Computed values

| Crystal | Space group | Case | Method | Remark | Result |
|---|---|---|---|---|---|
| Co3IrAl4 | Pmmm | - | DFT-HSE06 | - | DOS near EF (about ±0.4 eV) 0.230 states/eV per atom; arithmetic mean of the Voigt and Reuss shear moduli 148.0 GPa; polycrystalline Young's modulus (Hill) 361.2 GPa; VRH Poisson's ratio 0.221; aggregate compressional wave velocity VP 7.001 km s⁻¹; transverse sound velocity vt of the polycrystalline aggregate 4.191 km s⁻¹ |
| film of I4/mmm indium(001) on I41/a calcium tungstate (001) | - | - | r²SCAN+rVV10 | this method failed a lab check: work of separation | work of separation 0.355 J/m2 |
| Mg7IrPt2 | P3m1 | - | DFT-r2SCAN | - | total DOS at the Fermi energy calculated with SOC 0.30 per eV per atom; E_coh (SOC) 3.36 eV per atom |
| P2Se7 | P21/c | - | r²SCAN+rVV10 | - | enthalpy of formation 0.0 eV per atom |
| K2ZrBr2Cl4 | C2/m | - | r²SCAN+rVV10 | - | energy separation between the two highest valence bands 0.00 eV |
| CuHgPaTe3 | P21/m | - | r²SCAN shifted to the HSE06 gap+SOC | - | refractive index at 589 nm at 24° to the c axis 3.36; index of refraction at 45° to the a-axis for a wavelength of 589 nm 3.76; b-axis refractive index at 589 nm 3.73 |
| zircon-type SmVO4 | - | - | DFT-r2SCAN | 4f levels left out | energy above hull (E_hull) 0.0 meV atom⁻¹; volumetric mass density 5.23 g/cm³ |
| Mg2MnO4 | P4122 | - | r²SCAN+U | - | mean Bader atomic volume of magnesium 4.8 Å^3; mean Bader atomic volume of manganese 6.6 Å^3; mean Bader atomic volume of oxygen 13.9 Å^3 |
| gaspéite (NiCO3) | - | for T = 300 K | r²SCAN+U | - | frequency at 50% cumulative lattice thermal conductivity for 100 nm grains 139 cm⁻¹; frequency at 90% cumulative lattice thermal conductivity for 100 nm grains 265 cm⁻¹ |
| KBa2Au4 | I-42d | - | DFT-r2SCAN | - | bulk elastic modulus 29 GPa |
| Y2ZrNbN4 | P2/m | - | DFT-r2SCAN | - | number of electrons in occupied 4d states per Y atom 1.6; normalized first moment of the occupied Y 4d projected density of states about EF -4.03 eV; number of electrons in occupied 4d states per Zr atom 2.3; normalized first moment of the occupied Zr 4d projected density of states about EF -4.31 eV; number of electrons in occupied 4d states per Nb atom 3.3; normalized first moment of the occupied Nb 4d projected density of states about EF -3.81 eV |
| TaSnS4 | C2/m | - | DFT (LDA) | doubtful: it includes the strain energy of another functional's geometry | enthalpy of formation -0.8 eV per atom |